r²SCAN gives the (110) surface of Zr21S8 (I4/m) (ending in Zr over S and 3 Zr) a work function φ of 3.9 eV.